Computed values

When ordered ZnSe₀.₂S₀.₈ in I4̄m2 is calculated with r²SCAN, the shear modulus is 34 GPa and the Young's modulus is 90 GPa.
When Hf₂AuC in Cmcm is calculated with r²SCAN, the electrons per atom (filled shells, Hf 5d) is 2.9, the band centre from the Fermi level (filled shells, Hf 5d) is -2.93 eV, the electrons per atom (filled shells, Au 5d) is 9.5, the band centre from the Fermi level (filled shells, Au 5d) is -5.00 eV, the electrons per atom (filled shells, C 2p) is 3.4 and the band centre from the Fermi level (filled shells, C 2p) is -3.42 eV.
When nickel on the germanium site in BeGeAsP in Cc is calculated with r2SCAN, against HSE06's band edges, the defect's acceptor level, above the valence-band top is 0.28 eV and the defect's deepest level, from the nearer band edge is 0.28 eV.
We ran AK13 on SnCdSeTe in P6₃mc (constrained to the SnZnSeTe lattice) and found that its electron effective mass is 0.38 m_e.
When hcp hafnium metal in P6₃/mmc is calculated with HSE06, the formation energy is 0.0 eV/atom.
We ran r²SCAN on CaHf₃N₄ in P6₃/mmc and found that its colour CIELAB (L*) is 86, its colour CIELAB (a*) is -2, its colour CIELAB (b*) is 69 and its colour CIELAB (C*) is 69.
We ran r²SCAN on Ce6Pt11In14 in C2/m and found that its mean Bader basin volume (Ce) is 21.1 Å³, its mean Bader basin volume (Pt) is 25.0 Å³ and its mean Bader basin volume (In) is 19.4 Å³.
We ran r²SCAN on the (010) surface of In7Ga3 in P-1 (ending in In over In and Ga) and found that its work function is 4.1 eV.
When tungsten on the silicon site in Si₀.₄N₀.₄O₀.₂ glass (site-averaged value, EF = Ev, elemental references W (bcc, A2) and Si) is calculated with r²SCAN (remark: the same calculation in HSE06 failed its lab check in oxides; a learned potential made the glass), the formation energy (charge +2) is 2.94 eV, the formation energy (charge +1) is 2.91 eV, the formation energy (charge 0) is 4.19 eV and the formation energy (charge -1) is 6.62 eV.
When Sc₂GaAs in Cmcm is calculated with r²SCAN, the root-mean-square Fermi velocity is 3.74 10⁵ m/s, the plasma frequency along a is 3.45 eV, the plasma frequency along b is 1.50 eV and the plasma frequency along c is 3.14 eV.
We ran PBEsol on HSE06 bands + SOC on CaAg₂S₂ in P3̄m1 and found that its electron mobility at 300 K (mean over directions) is 205.9 cm²/(V s), its electron mobility at 300 K (in the basal plane) is 193.1 cm²/(V s), its electron mobility at 300 K (along c) is 231.4 cm²/(V s), its hole mobility at 300 K (mean over directions) is 17.23 cm²/(V s), its hole mobility at 300 K (in the basal plane) is 13.53 cm²/(V s) and its hole mobility at 300 K (along c) is 24.65 cm²/(V s).
When Rb₂Cd₂SeS₂ in C2/m is calculated with r2SCAN+rVV10 shifted to the HSE06 gap, the refractive index at 589 nm (at 25° from c) is 2.16, the refractive index at 589 nm (along b) is 2.25 and the refractive index at 589 nm (at 60° from a) is 2.43.